Au4Ag2Pt (space group C2/m, No. 12)
functional: r2SCAN
volume of the conventional unit cell: 247.1 Å³
number of formula units Z: 2